DFT results

self-consistent phonons (a learned potential corrected by PBEsol, on DFT's structure as the potential relaxed it when warm) gives RbTlO2 [R-3m] (temperature: 300) a vibrational free energy at 300 K (SCPH, PBEsol-corrected ML potential) of -12.2 meV per atom, a vibrational entropy at 300 K (SCPH, PBEsol-corrected ML potential) of 125.2 J/(mol K) and a dynamical stabilization temperature (SCPH, PBEsol-corrected potential) of 0.0 K.
self-consistent phonons (a learned potential corrected by PBEsol, on DFT's structure as the potential relaxed it when warm) gives rhombohedral AgGe2SbTe4 [R3m, no. 160] (temperature: 300) a vibrational free energy at 300 K (SCPH, PBEsol-corrected ML potential) of -69.1 meV per atom, a vibrational entropy at 300 K (SCPH, PBEsol-corrected ML potential) of 380.8 J/(mol K) and a dynamical stabilization temperature (SCPH, PBEsol-corrected potential) of 0.0 K.